Calculated properties

Task: estimate the SCAN result for simple cubic tin.
Answer: conventional cell volume 28.40 Å³ and number of atoms in the cell 1

Q: What does DFT-r2SCAN give for Bi2SrBaO2Te3 (Cm)?
A: The conventional cell volume (18 atoms) is 538.1 Å³.

Task: estimate the PET-OMAD-S (machine-learned potential) result for Mg4CaBaAs4 (P2/m).
Answer: conventional cell volume 248.1 Å³ and number of atoms in the cell 10

Q: What does PET-MAD-S 1.6 (machine-learned potential) give for LaSF (lanthanum fluoride sulfide) (P4/nmm)?
A: The conventional cell volume (6 atoms) is 114.7 Å³.

Task: estimate the PET-OMat-S+D3(BJ) (machine-learned potential) result for InVO4 (indium vanadate) (F-43m).
Answer: conventional cell volume 653.1 Å³ and number of atoms in the cell 24

Q: What does DFT-PBEsol give for pyrite-type CdSe2 (Pa-3)?
A: The conventional cell volume is 289.1 Å³ and the number of formula units Z is 4.

Q: What does r²SCAN+U give for WTl4F6 (P4/mnc)?
A: The conventional cell volume is 494.1 Å³ and the number of atoms in the cell is 22.

Q: What does r²SCAN+SOC give for AlAgNaF6 (C2)?
A: The conventional cell volume (Z = 2) is 236.8 Å³ and the volume per atom is 13.15 Å³.

Task: estimate the DFT-r2SCAN result for SnCuZr (P6_3/mmc).
Answer: conventional cell volume (6 atoms) 111.7 Å³

Q: What does PET-OMAD-S (machine-learned potential) give for theta-aluminum oxide (C2/m)?
A: The conventional cell volume (20 atoms) is 188.7 Å³.

Q: What does r²SCAN+rVV10 give for RbSeS (P-1)?
A: The conventional cell volume is 766.3 Å³, the number of atoms in the cell is 24 and the volume per atom is 31.93 Å³.

Task: estimate the rev-vdW-DF2 result for InAgH2O2 (Amm2).
Answer: conventional cell volume (Z = 2) 140.3 Å³ and volume per atom 11.69 Å³

Q: What does DFT-r2SCAN give for BeP (C2/m)?
A: The conventional cell volume is 98.13 Å³ and the number of atoms in the cell is 8.

Q: What does DFT-r2SCAN give for RhPbLi4O6 (C2)?
A: The conventional cell volume is 242.4 Å³ and the number of formula units Z is 2.

Q: What does HSEsol give for Zn2Si2As3P (C2)?
A: The conventional cell volume is 327.2 Å³, the number of formula units Z is 2 and the volume per atom is 20.45 Å³.

Task: estimate the r²SCAN+D3(BJ)-ATM result for Bi2Ga2Pt4Zr3Hf (C2).
Answer: conventional cell volume 506.2 Å³ and number of formula units Z 2

Q: What does r²SCAN+U+rVV10 give for CoInTeO5 (Pc)?
A: The conventional cell volume (32 atoms) is 382.4 Å³ and the volume per atom is 11.95 Å³.

Task: estimate the r²SCAN+rVV10 result for Y6GeSi2Te3 (C2/m).
Answer: conventional cell volume (24 atoms) 655.7 Å³

Q: What does DFT-r2SCAN give for W2CuSn (P21/m)?
A: The conventional cell volume (Z = 20) is 1414 Å³.

Task: estimate the DFT-r2SCAN result for PdCuLiO2 (Cmcm).
Answer: conventional cell volume (20 atoms) 201.0 Å³ and volume per atom 10.05 Å³

Task: estimate the DFT-PBEsol result for V6NiP (Pm-3).
Answer: conventional cell volume (Z = 1) 97.27 Å³ and volume per atom 12.16 Å³

Q: What does DFT-r2SCAN give for Pb3SnO4 (I4mm)?
A: The conventional cell volume (Z = 2) is 325.0 Å³.

Task: estimate the PET-MAD-S 1.6 (machine-learned potential) result for Cu7Li3 (C2/m).
Answer: conventional cell volume 233.4 Å³, number of formula units Z 2 and volume per atom 11.67 Å³

Q: What does DFT-r2SCAN give for HfNbF6 (Fm-3m)?
A: The conventional cell volume is 594.9 Å³ and the number of formula units Z is 4.